Simulation summary

We ran r2SCAN+rVV10 on Yb3PrS6 (#11) and found that its electrons per atom (filled shells, Pr 5d) is 1.8, its electrons per atom (filled shells, Yb 5d) is 1.9, its electrons per atom (filled shells, Yb 4f) is 13.3, its band centre from the Fermi level (filled shells, Yb 4f) is -1.64 eV, its electrons per atom (filled shells, S 3p) is 4.6 and its band centre from the Fermi level (filled shells, S 3p) is -2.03 eV.
When GaCuSrBaO3Se (#129) is calculated with HSE06+D3, the computed least direct gap is 1.69 eV, the computed band gap with spin-orbit coupling is 1.60 eV, the density is 6.57 g/cm³ and the energy above competing phases is -12 meV/atom.
When RhAgBaF6 (#149) is calculated with r2SCAN meta-GGA, the largest electrons' part of the Pockels coefficient is 0.88 pm/V.
We ran GGA-PBEsol on ordered MnAl0.5In0.25Ga0.25 (#123) (periodic 2/2 multilayer) and found that its density of states within about 0.4 eV of the Fermi level is 0.581 states/eV per atom, its spin polarisation near the Fermi level is -38.76 %, its largest spin moment on one atom is 2.576 μB, its magnetocrystalline anisotropy (positive for an easy axis) is 0.175 meV/atom, its magnetocrystalline anisotropy per volume (positive for an easy axis) is 2.055 MJ/m³ and its orbital moment of the most magnetic element is 0.024 μB.
We ran r2SCAN meta-GGA on InNiLa2 (#123) (remark: metallic, and in good metals electrons carry most of the heat) and found that its bulk over shear modulus is 3.40, its longitudinal sound speed is 3.28 km/s, its transverse sound speed is 1.51 km/s, its mean sound speed is 1.70 km/s, its Debye temperature is 170 K and its minimum lattice thermal conductivity is 0.40 W/(m K).
We ran r2SCAN+rVV10 on C6H6KNaO7 (#2) and found that its hole mass (at 2° from [111]) is 1.2 m_e, its hole mass (at 17° from the normal to the bc plane) is 26 m_e and its hole mass (at 9° from [01−1]) is 50 m_e.
We ran r2SCAN+U on quadruple perovskite Mn7NaO12 (#204) and found that its field gradient Vzz (Na) is 0.00 ×10²¹ V/m², its field gradient Vzz (O) is -9.06 ×10²¹ V/m², its field gradient's asymmetry (O) is 0.62, its quadrupole coupling size (O) is 5.61 MHz and its highest NQR line (O) is 1.58 MHz.
When La2CoHfO6 (P21/c) is calculated with r2SCAN+U, the largest spin moment within a sphere is 2.63 μB and the best other order less best altermagnet is -2.4 meV per magnetic atom.
We ran r2SCAN with HSE06 band edges on a F vacancy in Ba2YC2O6F3 (#60) (direct coordinates 0 0.1 0.25, Wyckoff symbol 4c) (remark: further charges may be stable) and found that its emission width at 300 K (hole capture at charge 0) is 0.65 eV.
When CuSb2S4 (#227) is calculated with r2SCAN meta-GGA, the field gradient Vzz (Cu) is 0.00 ×10²¹ V/m², the field gradient Vzz (Sb) is -2.69 ×10²¹ V/m², the field gradient's asymmetry (Sb) is 0.00, the quadrupole coupling size (Sb) is 35.3 MHz, the highest NQR line (Sb) is 10.6 MHz and the field gradient Vzz (S) is 4.73 ×10²¹ V/m².
We ran HSE06 with spin–orbit coupling on the GaAs–Ge1−xSnx (x = 0.09375) heterointerface grown on GaAs(110) and found that its hole barrier from the first layer into the second is -0.795 eV, its computed first layer's gap is 1.304 eV and its computed second layer's gap is 0.366 eV.
We ran r2SCAN+D4 on Bi2SbTe3 (#164) and found that its magnetic moment is 0.00 μB/atom.
We ran MACE-MPA-0 (machine-learned potential) on Al4Ga2P3Sb3 (#115) (-3.6% (001) biaxial strain) and found that its energy relative to the unstrained cell is 18.51 meV/atom and its mean in-plane stress, positive in tension is -3.279 GPa.
We ran r2SCAN+rVV10 on the Mössbauer signal from 121Sb nuclei in Ag3RbCs2Sb2 (#166) and found that its isomer shift against InSb (Sb) is 0.80 mm/s, its quadrupole coupling (Sb) is -2.13 mm/s, its field gradient Vzz (Sb) is 4.86 ×10²¹ V/m² and its field gradient's asymmetry (Sb) is 0.00.
We ran r2SCAN+rVV10 on R3m BaTiO3(11-20) on Pm-3m SrZrO3(110) and found that its work of separation is 2.74 J/m², its shortest distance across is 2.04 Å and its interface dipole is -0.12 eV.
We ran r2SCAN meta-GGA on the Mössbauer signal from 155Gd nuclei in CuNiGdSi2 (#119) and found that its isomer shift against a source in SmPd3 (Gd) is 0.54 mm/s, its quadrupole coupling (Gd) is 0.39 mm/s, its field gradient Vzz (Gd) is 0.88 ×10²¹ V/m² and its field gradient's asymmetry (Gd) is 0.00.
We ran r2SCAN meta-GGA on Ga3In2NiY3 (#189) and found that its mean interband ε2 from 800 to 2500 nm is 35.
When W2Co3Si (P63/mmc) is calculated with r2SCAN meta-GGA, the colour CIELAB (L*) is 79, the colour CIELAB (a*) is 0.00, the colour CIELAB (b*) is 0.00 and the colour CIELAB (C*) is 1.
When an Ag-for-Sc substitution in Sc5La3O12 (#230) is calculated with r2SCAN, against HSE06's band edges, the defect's donor level, below the conduction-band bottom is 3.85 eV, the defect's acceptor level, above the valence-band top is 1.58 eV and the defect's deepest level, from the nearer band edge is 2.19 eV.
When Hf7CeO16 (#2) is calculated with r2SCAN meta-GGA, the bulk modulus is 207 GPa.
When GaOsCe4 (#15) is calculated with r2SCAN+rVV10, the formation energy is -0.27 eV/atom.
When Mo2YLaO8 (#82) is calculated with HSE06 hybrid DFT, the sizes of the largest moments within atomic spheres (Mo) is 0.46 μB.
We ran r2SCAN meta-GGA on MgLa2O4 (#139) and found that its highest mode slope is 9.3 cm-1/GPa, its highest mode Gruneisen parameter is 1.93, its least Gruneisen parameter of modes from 50 cm-1 is 0.82 and its bulk modulus is 148 GPa.
We ran r2SCAN meta-GGA on EuAu2Al2 (P4/nmm) and found that its formation energy is -0.73 eV/atom.